Q: What does DFT (r2SCAN) give for the barium thulium oxide Ba3Tm4O9 (space group R32)?
A: The heat capacity at 50 K and constant volume is 96 J/(mol K), the heat capacity at 100 K and constant volume is 194 J/(mol K), the heat capacity at 200 K and constant volume is 296 J/(mol K), the heat capacity at 298 K and constant volume is 341 J/(mol K), the heat capacity at 600 K and constant volume is 382 J/(mol K) and the heat capacity at 1000 K and constant volume is 392 J/(mol K).